First-principles data

PBE run on cubic HgZn2Sn [F-43m] finished: cell volume V (16 atoms) = 348.7 Å³
RPBE run on tetragonal FeCo2PtNi4 [P-4m2] finished: cell volume V = 95.95 Å³, number of formula units Z = 1